Simulation summary

Task: estimate the r²SCAN result for SrPd2As2 (I4/mmm).
Answer: volume per atom 20.0 Å³ per atom

Q: What does HSE06 give for cadmium oxide (Fm-3m, no. 225) (+1.2% isotropic strain within the (001) plane)?
A: The frequency of the lowest Γ-point optical mode (negative values denote imaginary frequencies) is 214.5 1/cm.

Q: What does r²SCAN give for D0a TiCu3 (-1.5% [100] uniaxial strain, lateral dimensions fixed)?
A: The frequency of the lowest Γ-point optical mode (negative values denote imaginary frequencies) is 119.8 1/cm.

Q: What does r²SCAN give for Y3Mg (Immm, no. 71)?
A: The magnetization M is 0.00 μB per atom.

Task: estimate the HSE06 result for RbAg3ZrS4 (P-43m, no. 215).
Answer: calculated direct gap Eg^dir 3.13 eV and calculated E_gap with SO coupling 2.33 eV

Task: estimate the r2SCAN with HSE06 band edges result for a tantalum vacancy defect in Zn2TaN3 (Cmc2_1, no. 36) (chemical potential limit: equilibrium with host decomposition phases) (remark: further charges may be stable).
Answer: defect formation energy at the valence band maximum (q = +1) 3.30 eV, defect formation energy at the valence band maximum (q = 0) 5.61 eV, defect formation energy at the valence band maximum (q = -1) 8.16 eV, defect formation energy at the valence band maximum (q = -2) 11.06 eV, defect formation energy at the valence band maximum (q = -3) 13.50 eV and defect formation energy at the valence band maximum (q = -4) 16.94 eV

Task: estimate the r²SCAN result for the (011) face of Ni3Rh13 (Amm2, no. 38).
Answer: surface energy σ 2.44 J/m^2

Q: What does r²SCAN give for plutonium disulfide (P4/nmm, no. 129)?
A: The reflectance at 450 nm is 27 %, the reflectance at 550 nm is 39 %, the reflectance at 633 nm is 48 % and the reflectance at 650 nm is 50 %.

Q: What does r2SCAN+rVV10 give for P42/mnm CrO2(101) on I4/m Ga2Te5(121)?
A: The shortest interfacial contact distance is 1.86 Å and the interfacial dipole energy is 0.489 eV.

Task: estimate the r²SCAN result for CaScAgAu (F-43m, no. 216).
Answer: density of states at the Fermi energy 0.71 per eV per atom

Task: estimate the r2SCAN+rVV10 result for the (010) surface of K3Os(SO2)(CN)4·H2O (P-1) (ending in H over OH (out of ONH), N (out of ONH) and KC).
Answer: surface energy σ 0.22 J/m^2

Task: estimate the r²SCAN result for CsPt(HF2)F4 (C2, no. 5).
Answer: heat of formation -1.96 eV atom⁻¹

Task: estimate the r²SCAN result for AgIn5 (Cmmm, no. 65).
Answer: resistivity–mean free path product along the worst axis 8.66 ×10⁻¹⁶ Ω m²

Q: What does HSE06 + SOC give for the AlSb0.5625As0.4375/Al0.8125Ga0.1875As0.375Sb0.625 heterojunction grown on InP(001)?
A: The conduction band offset ΔEc (positive if lower in AlSb0.5625As0.4375) is 0.078 eV, the valence band offset ΔEv (positive if lower in Al0.8125Ga0.1875As0.375Sb0.625) is -0.145 eV, the calculated band gap of AlSb0.5625As0.4375 is 1.480 eV and the calculated band gap of Al0.8125Ga0.1875As0.375Sb0.625 is 1.413 eV.

Q: What does r²SCAN give for the (010) face of Cu2ZnSiTe3S (Cm, no. 8) (remark: on (010), C next to Cu and Zn, H to Cu and Te)?
A: The EFS(CH4 dissociation, adjacent fragments, r²SCAN) is 1.11 eV.

Task: estimate the PBE0 result for Ge on La's site next to Y on La's site in hexagonal La2O3 (P-3m1) (remark: Ge_La–Y_La(-1) has rearranged away from the named sites; the host may rearrange around Ge_La–Y_La(-1)).
Answer: pair binding energy (energy released on pairing) for Ge_La[-] + Y_La[0] -> (Ge_La-Y_La)[-] 0.12 eV

Task: estimate the r²SCAN result for LaPdGeSi (Cmcm, no. 63).
Answer: magnitude of CQ(Pd) 18.6 MHz, frequency of the uppermost Pd NQR line 5.48 MHz, principal component of the electric field gradient at the germanium site 8.27 ×10²¹ V/m², ηQ(Ge) 0.55, magnitude of CQ(Ge) 39.2 MHz and frequency of the uppermost Ge NQR line 6.37 MHz

Task: estimate the r2SCAN + SOC result for holes in Cu2ZrTe3 (C2/m) (remark: The undoped crystal's own electrons and holes change the coefficient by 10 μV/K or more up to 10¹⁹ per cm³ at 300 K, up to 10²⁰ at 600 K and up to 10²⁰ at 900 K, and the second set's often at heavier doping and lower temperature too. Those values, of which some even have their sign reversed, hang on the overlap, and on giving electrons and holes the same relaxation time. r2SCAN can close a real gap. HSE06 gives these bands a gap of 0.19 eV).
Answer: 600 K Seebeck coefficient when doped to 1e+18 carriers per cubic centimeter -7 μV/K, 600 K Seebeck coefficient when doped to 1e+19 carriers per cubic centimeter 1 μV/K, 600 K Seebeck coefficient when doped to 1e+20 carriers per cubic centimeter 58 μV/K and 600 K Seebeck coefficient when doped to 1e+21 carriers per cubic centimeter 50 μV/K

Task: estimate the r2SCAN+rVV10 result for TcCCl7 (Cc).
Answer: maximum local magnetic moment 1.79 μ_B, μ_0M_s 0.00 T and energy of the lowest non-ferromagnetic order relative to the ferromagnetic state -42 meV per magnetic atom

Q: What does r2SCAN with HSE06 band edges give for O on P's site in Na2Ge3P3 (C2/m) (site 4i at 0.25 0 0.8, in the growth that favours it most)?
A: The defect formation energy at the valence band maximum (q = +1) is 1.63 eV and the defect formation energy at the valence band maximum (q = -1) is 3.76 eV.

Q: What does r²SCAN give for Rb2AgRhF6 (Fm-3m)?
A: The electron effective mass is 1.00 m0.

Q: What does r2SCAN+rVV10 give for Fm-3m ZrN(100) on F-43m BeSe(100) (remark: this method failed a lab check: work of separation)?
A: The W_sep is 1.46 J/m^2.

Q: What does HSE06 give for interfacial P_Si in the C49-TiSi2(010)/Si(001) contact (impurity sheet density 1.69×10¹⁴ cm⁻²) (remark: the contact is strongly strained; an idealized interface; the same calculation in r2SCAN failed its lab check)?
A: The E(Si site, interior of Si) − E(main interface site) is 1.73 eV, the dopant energy on the Si lattice site in the third Si atomic layer from the interface, relative to the primary interface site is 1.15 eV, the dopant energy at an Si lattice site in layer 1 of C49-TiSi2, with the main interface site as zero is 0.00 eV and the relative energy of a dopant substituting for Si in bulk C49-TiSi2 (main interface site = 0) is 1.06 eV.

Task: estimate the HSE06 + SOC result for electrons in the conduction band of InAlTeO6 (P-31c, no. 163).
Answer: 300 K Seebeck coefficient when doped to 1e+18 carriers per cubic centimeter -342 μV/K, 300 K Seebeck coefficient when doped to 1e+19 carriers per cubic centimeter -159 μV/K and 300 K Seebeck coefficient when doped to 1e+20 carriers per cubic centimeter -43 μV/K